Q: What does optB86b-vdW give for half-Heusler HfNiSn?
A: The unit cell volume (Z = 4) is 223.6 Å³.

Task: estimate the GAM result for Ba₃Mg₂As₄ (barium magnesium arsenide) in C2/m.
Answer: unit cell volume 565.5 Å³ and number of atoms in the cell 18

Q: What does r2SCAN give for Mn₂Hf₃Si₄ (manganese hafnium silicide) in C2/m?
A: The unit cell volume is 271.6 Å³ and the number of formula units Z is 2.

Task: estimate the LDA result for B₃N₂Sb in P6₃/mmc.
Answer: unit cell volume 157.3 Å³ and number of formula units Z 2

Task: estimate the PBE result for the Nb-Co-Cu-Sn compound Nb₂CoCuSn₂ in P3m1.
Answer: unit cell volume (6 atoms) 104.8 Å³ and volume per atom 17.47 Å³

Q: What does r²SCAN+rVV10 give for GaSn₂Sb (gallium tin antimonide) in I4̄2d?
A: The unit cell volume is 509.6 Å³ and the number of atoms in the cell is 16.

Task: estimate the PBEsol result for BaSbAs in P2₁/m.
Answer: unit cell volume (6 atoms) 187.8 Å³ and volume per atom 31.31 Å³

Q: What does r2SCAN give for Nb3GeO6 in P6322?
A: The unit cell volume is 263.6 Å³ and the number of atoms in the cell is 20.

Q: What does BEEF-vdW give for InSc₃STe₅ in Cm?
A: The unit cell volume (Z = 2) is 643.2 Å³ and the volume per atom is 32.16 Å³.

Task: estimate the PBEsol result for CoFe₇B₄ (cobalt iron boride) in Cmm2.
Answer: unit cell volume 205.8 Å³ and number of atoms in the cell 24

Q: What does PBEsol+D3(BJ) give for Cs2ClBr in P4/mmm?
A: The unit cell volume is 160.7 Å³ and the number of atoms in the cell is 4.

Task: estimate the PBEsol result for MgCd2S3 in Cmc21.
Answer: unit cell volume 574.7 Å³ and number of formula units Z 4

Task: estimate the HSE06 result for the La-Pd-Ni-Sn compound La₂PdNiSn₂ in P6̄m2.
Answer: unit cell volume (Z = 1) 146.2 Å³

Task: estimate the LDA result for Sr₂Ir₂AlSi (strontium iridium aluminum silicide) in P4mm.
Answer: unit cell volume (6 atoms) 133.4 Å³

Q: What does r²SCAN+rVV10 give for Ac₃SbS₆ in Cmc2₁?
A: The unit cell volume (Z = 4) is 1181 Å³.

Task: estimate the HSE06 result for Ba6Mg6AsP5H6 in P31m.
Answer: unit cell volume 510.7 Å³ and number of atoms in the cell 24